[r2SCAN] SnPd2Mg3 in P4/mmm: worst-axis ρ_0λ = 14.2 ×10⁻¹⁶ Ω m²
[HSE06] SnCa2Te3 in P-3m1: calculated VBM–CBM gap = 1.76 eV
[HSE06+BSE] ScRbO2 in P63/mmc, at p = 3 GPa: lowest direct exciton binding energy = 0.584 eV, real part of the complex refractive index at 589 nm with excitonic effects = 2.078
[r²SCAN+rVV10] UPb2Cl8 in C2/m: average Pb Bader charge = 1.38 e, average U Bader charge = 2.40 e, average Cl Bader charge = -0.65 e
[r²SCAN+rVV10] amorphous Si–C (59 at.% Si and 41 at.% C, mass density 2.348 g cm⁻³) (remark: a learned potential made the glass): harmonic specific heat at 500 K = 0.971 J/(g K), harmonic specific heat at 600 K = 1.02 J/(g K)
[r²SCAN+rVV10] Ba5SrTe6 in C2/m: m*_DOS (electrons) = 0.95 m_e, N_c at 300 K = 2.3e+19 per cm³, energy separation to the next conduction band = 0.35 eV, effective mass of a hole (m*_h) = 0.66 m_e, hole density-of-states effective mass = 1.5 m_e, effective density of states in the valence band at 300 K = 4.6e+19 per cm³
[rVV10] BeS in P-3m1: minimum optical phonon frequency ω_min at the Γ point (imaginary modes negative) = 159.4 cm-1
[r²SCAN+rVV10] RhCs3Cl6 in C2/m: C46 = -3.4 GPa